DFT results

## Ca2IrPtSn4 (Amm2)
DFT-r2SCAN results
permittivity at 633 nm (ε1): 3.6
permittivity at 633 nm (ε2): 17

## ScHfAg (Cmcm)
DFT-r2SCAN results
permittivity at 633 nm (ε1): 0.18
permittivity at 633 nm (ε2): 19